NaInGe2O6 [C2/c], at 300 K
functional: r2SCAN meta-GGA
phonon frequency at 50% of cumulative κ_lat (grain size 100 nm): 66 cm-1
phonon frequency at 90% of cumulative κ_lat (grain size 100 nm): 221 cm-1

Ca3Ga2N4 [C2/c, monoclinic], at a temperature of 600 K
functional: r2SCAN meta-GGA
phonon frequency at 50% of cumulative κ_lat (grain size 100 nm): 78 cm-1
phonon frequency at 90% of cumulative κ_lat (grain size 100 nm): 283 cm-1

ZnS (zinc monosulfide) [P3m1, trigonal], at a temperature of 600 K
functional: r2SCAN meta-GGA
phonon frequency at 50% of cumulative κ_lat (grain size 100 nm): 68 cm-1
phonon frequency at 90% of cumulative κ_lat (grain size 100 nm): 138 cm-1

La3AgGeS7 [P6_3, hexagonal], at a temperature of 300 K
functional: r2SCAN meta-GGA
phonon frequency at 50% of cumulative κ_lat (grain size 100 nm): 49 cm-1
phonon frequency at 90% of cumulative κ_lat (grain size 100 nm): 100 cm-1

low-temperature tetragonal Pr2NiO4, at a temperature of 300 K
functional: r²SCAN+U
phonon frequency at 50% of cumulative κ_lat (grain size 100 nm): 71 cm-1
phonon frequency at 90% of cumulative κ_lat (grain size 100 nm): 300 cm-1

ordered MoSe0.5S1.5 [P-6m2, hexagonal], at a temperature of 300 K
functional: r²SCAN+rVV10
phonon frequency at 50% of cumulative κ_lat (grain size 100 nm): 114 cm-1
phonon frequency at 90% of cumulative κ_lat (grain size 100 nm): 178 cm-1

LiCaMgSiN3 [C2/m, monoclinic], at a temperature of 600 K
functional: r2SCAN meta-GGA
phonon frequency at 50% of cumulative κ_lat (grain size 100 nm): 131 cm-1
phonon frequency at 90% of cumulative κ_lat (grain size 100 nm): 479 cm-1

Hf3O3N2 [Cmcm, orthorhombic], at a temperature of 600 K
functional: r2SCAN meta-GGA
phonon frequency at 50% of cumulative κ_lat (grain size 100 nm): 81 cm-1
phonon frequency at 90% of cumulative κ_lat (grain size 100 nm): 247 cm-1

CsEr6CI12 [R-3], at 600 K
functional: r²SCAN+rVV10
phonon frequency at 50% of cumulative κ_lat (grain size 100 nm): 21 cm-1
phonon frequency at 90% of cumulative κ_lat (grain size 100 nm): 62 cm-1

NiMnCr2O6 [R3, rhombohedral], at a temperature of 300 K
functional: r²SCAN+U
phonon frequency at 50% of cumulative κ_lat (grain size 100 nm): 134 cm-1
phonon frequency at 90% of cumulative κ_lat (grain size 100 nm): 271 cm-1

K4ZnP2 [R-3m], at 300 K
functional: r²SCAN+rVV10
phonon frequency at 50% of cumulative κ_lat (grain size 100 nm): 45 cm-1
phonon frequency at 90% of cumulative κ_lat (grain size 100 nm): 103 cm-1

BaP3 [P21/c], at 600 K
functional: r²SCAN+rVV10
phonon frequency at 50% of cumulative κ_lat (grain size 100 nm): 44 cm-1
phonon frequency at 90% of cumulative κ_lat (grain size 100 nm): 104 cm-1

ordered CdTe0.5S0.5 [P-4m2, tetragonal], at a temperature of 300 K
functional: r²SCAN+rVV10
phonon frequency at 50% of cumulative κ_lat (grain size 100 nm): 37 cm-1
phonon frequency at 90% of cumulative κ_lat (grain size 100 nm): 90 cm-1

SmPO4 (samarium(III) phosphate) [P2_1/c, monoclinic], at a temperature of 300 K
functional: r2SCAN meta-GGA
phonon frequency at 50% of cumulative κ_lat (grain size 100 nm): 70 cm-1
phonon frequency at 90% of cumulative κ_lat (grain size 100 nm): 257 cm-1

Sm2US5 [Pnma, orthorhombic], at a temperature of 600 K
functional: r2SCAN meta-GGA
phonon frequency at 50% of cumulative κ_lat (grain size 100 nm): 44 cm-1
phonon frequency at 90% of cumulative κ_lat (grain size 100 nm): 117 cm-1

LiYSiO4 [P21/c], at 600 K
functional: r2SCAN meta-GGA
phonon frequency at 50% of cumulative κ_lat (grain size 100 nm): 86 cm-1
phonon frequency at 90% of cumulative κ_lat (grain size 100 nm): 226 cm-1